Cl6 Cr1 Na3 (P3̄1c) / r2SCAN+U / J_s: 0.14 T
Ga6 Ni6 Y1 (Immm) / r2SCAN / J_s: 0.026 T / spin polarization at the Fermi level: 14 %
Eu1 Ge2 N4 Sr1 (I4̄) / r2SCAN / J_s: 0.72 T
Ge4 Mn4 Ti3 (Immm) / r2SCAN / J_s: 0.65 T / spin polarization at the Fermi level: 6 %
V2RuPt8 (C2/m) / r2SCAN / J_s: 0.032 T / spin polarization at the Fermi level: 38 %
NaPtF6 (R-3) / r2SCAN / J_s: 0.10 T / spin polarization at the Fermi level: -100 %
Ni4 Pd2 Pt1 (Cmmm) / r2SCAN / J_s: 0.52 T / spin polarization at the Fermi level: -57 %
Ac1 Al3 Eu1 O7 (P2₁) / r2SCAN / J_s: 0.49 T
Am1 Ce1 O8 V2 (I4̄m2) / r2SCAN+U / J_s: 0.47 T / spin polarization at the Fermi level: 100 %
Fe2 Mg1 O8 P2 (C2/c) / r2SCAN+U / J_s: 0.31 T
Co1 Ir1 Ni4 Rh2 (P2/m) / r2SCAN / J_s: 0.85 T / spin polarization at the Fermi level: -48 %
Na2U2VS6 (C2/m) / r2SCAN / J_s: 0.31 T / spin polarization at the Fermi level: 100 %
Co6 Si6 Ti1 (P6/mmm) / r2SCAN / J_s: 0.071 T / spin polarization at the Fermi level: 1 %
Fe8 Nb1 Ti3 (R3m) / r2SCAN / J_s: 1.03 T / spin polarization at the Fermi level: -8 %
Cs2 Eu1 F6 (P3̄m1) / r2SCAN / J_s: 0.32 T
Cs3 F9 Rb1 Zn2 (P3̄m1) / r2SCAN / J_s: 0.044 T / spin polarization at the Fermi level: -100 %